Al11O15N (P1) / r2SCAN+rVV10 / enthalpy of formation -3.2 eV per atom